DFT results

Within hybrid DFT (HSE06), N_{O}-V_{O} in monoclinic ZrO2 (remark: the host may rearrange around N_O–v_O(+7); N_O–v_O(+7) may not be converged; N_O–v_O(+6) may not be converged) is found to have a transition level above valence band (+7/+6) of 0.64 eV and a transition level below conduction band (+7/+6) of 4.57 eV.

Cr_{Nb} in SrBi2Nb2O9 (#36) was studied in hybrid DFT (HSE06), where its transition level above valence band (+1/0) equals 1.05 eV, its transition level below conduction band (+1/0) equals 2.59 eV, its transition level above valence band (0/-1) equals 1.38 eV, its transition level below conduction band (0/-1) equals 2.26 eV, its transition level above valence band (-1/-2) equals 1.55 eV and its transition level below conduction band (-1/-2) equals 2.09 eV.

Within hybrid DFT (HSE06), Al_{Si} in Mg3Al2Si3O12 (#230) (remark: further charges may be stable) is found to have a transition level above valence band (+1/0) of 0.35 eV, a transition level below conduction band (+1/0) of 6.70 eV, a transition level above valence band (0/-1) of 0.89 eV and a transition level below conduction band (0/-1) of 6.16 eV.

H_{i} in BaTe2 (#140) was studied in hybrid DFT (HSE06) (remark: further charges may be stable), where its transition level above valence band (+1/-1) equals 0.35 eV and its transition level below conduction band (+1/-1) equals 0.77 eV.

Ga on Cd's site in CdGa4As4Se (R3m) was studied in hybrid DFT (HSE06), where its transition level above valence band (+1/0) equals 1.11 eV and its transition level below conduction band (+1/0) equals 0.00 eV.

V_{S} in 15R-ZnS (Wyck. 3a, frac. coords. 0 0 0.58) was studied in DD-RSH-CAM, where its transition level above valence band (+2/0) equals 1.97 eV, its transition level below conduction band (+2/0) equals 2.17 eV, its transition level above valence band (0/-1) equals 3.65 eV, its transition level below conduction band (0/-1) equals 0.49 eV, its transition level above valence band (-1/-2) equals 3.86 eV and its transition level below conduction band (-1/-2) equals 0.28 eV.

V_{Cu} in stannite Cu2HgSnS4 was studied in hybrid DFT (HSE06), where its transition level above valence band (0/-1) equals 0.03 eV and its transition level below conduction band (0/-1) equals 0.66 eV.

C on S's site next to Cl on S's site in 2H-MoS2 (P63/mmc) was studied in hybrid DFT (HSE06), where its transition level above valence band (+1/0) equals 0.08 eV, its transition level below conduction band (+1/0) equals 1.36 eV, its transition level above valence band (0/-1) equals 0.72 eV and its transition level below conduction band (0/-1) equals 0.71 eV.

Cl_{S} in Al4(P2S6)3 (#5) (4c position, (x, y, z) = (0.08, 0.02, 0.76)) was studied in hybrid DFT (HSE06), where its transition level above valence band (+1/-1) equals 1.79 eV and its transition level below conduction band (+1/-1) equals 1.41 eV.

V_{O} in Ca2LaNbO6 (#146) (Wyckoff site 9b, x = 0.07, y = 0.67, z = 0.28) was studied in hybrid DFT (HSE06) (remark: further charges may be stable), where its transition level above valence band (+2/+1) equals 3.55 eV, its transition level below conduction band (+2/+1) equals 1.77 eV, its transition level above valence band (+1/0) equals 4.20 eV and its transition level below conduction band (+1/0) equals 1.12 eV.

V_{H} in C2H8NNaO6P2 (#2) (2i position, fractional coordinates 0.25, 0.92, 0.98) was studied in hybrid DFT (HSE06), where its transition level above valence band (+1/-1) equals 2.07 eV and its transition level below conduction band (+1/-1) equals 5.15 eV.

F on Te's site in Cu2CdGeTe2Se2 (C2) was studied in r²SCAN+rVV10 with HSE06 band edges (remark: further charges may be stable), where its transition level above valence band (+1/-1) equals 0.47 eV and its transition level below conduction band (+1/-1) equals 0.31 eV.